Calculated properties

| formula | symmetry | functional | result |
|---|---|---|---|
| CeNbO4 | C2/c | SevenNet-l3i5 (machine-learned potential) | unit cell volume (Z = 4) 326.6 Å³ |
| PtCu6Ga2 | C2/c | r2SCAN | unit cell volume (36 atoms) 459.4 Å³; volume per atom 12.76 Å³ |
| In2Ga3P3Se3 | Pmm2 | MACE-MPA-0 (machine-learned potential) | unit cell volume (11 atoms) 274.8 Å³; volume per atom 24.98 Å³ |
| Ba4Bi2S | I4/mmm | r2SCAN | unit cell volume (14 atoms) 629.4 Å³ |
| CdSnO2 | P4mm | PBE+D3(BJ) | unit cell volume (4 atoms) 67.35 Å³ |
| Sr3Er2Ru12O36 | R-3m | r2SCAN | unit cell volume (hexagonal axes) 2092 Å³; number of formula units Z 3 |
| Zr3GeO | Cmcm | r2SCAN | unit cell volume (20 atoms) 335.7 Å³ |
| TaMoCo6 | Amm2 | MACE-MPA-0 (machine-learned potential) | unit cell volume (Z = 2) 190.0 Å³ |
| Ca2AuN | Fm-3m | LAK | unit cell volume (Z = 4) 312.0 Å³; volume per atom 19.50 Å³ |
| Al2BAs3 | P3m1 | BLYP | unit cell volume 130.3 Å³; number of atoms in the cell 6 |
| trigonal PtBi2 | P31m | rev-vdW-DF2 | unit cell volume (Z = 3) 237.4 Å³ |
| Cu4PS | R-3m | r2SCAN | unit cell volume (hexagonal axes) 249.8 Å³; number of formula units Z 3 |